We ran r2SCAN on L21 HoAu$_{2}$In and found that its superconducting gap Δ neglecting 4f magnetic moments is 0.23 meV, its superconducting gap spread without 4f moments is 41 %, its superconducting penetration depth λ$_{L}$ (4f moments omitted) is 39 nm, its coherence length ξ neglecting 4f moments is 510 nm, its renormalized Sommerfeld coefficient γ$_{0}$(1 + λ$_{ep}$) is 6.0 mJ/(K² mol of formula units) and its DOS at E$_{F}$ summed over both spin channels is 0.38 per eV per atom.